Computed values

| Crystal | Symmetry | System | Theory | Remark | Result |
|---|---|---|---|---|---|
| Zr2C | R-3m | (11-20) surface, 8.3 Å film | r²SCAN | - | density of states within about 0.2 eV of the Fermi level 0.769 states/eV per atom |
| tetragonal InMg2AgTe4 | I-42m | - | HSE | - | calculated least direct gap 2.01 eV |
| KDA (KH2AsO4) | I-42d | - | r²SCAN | - | hole mass (in the ab plane) 22 m_e |
| BaSrTi2O6(110) [perovskite (100)] covered by NbSi2(0001) | - | - | r²SCAN+rVV10 | - | shortest distance across 1.76 Å; interface dipole -0.63 eV |
| trigonal AlGaBAs3 | P3m1 | - | GGA-PBEsol | doubtful: two programs disagree under PBEsol | lattice thermal conductivity along the c axis at 300 K 20.38 W/(m K) |
| wurtzite BeTe | P63mc | +1.5% biaxial strain in the (11-20) plane | GGA-PBEsol | - | volume 22.6 Å³ per atom |
| RbSbClF3 | P-1 | - | r²SCAN | - | electron effective mass 1.20 electron masses |
| Ga5P3As2 | Cm | at 3 GPa | r²SCAN | - | static dielectric constant 11.7 |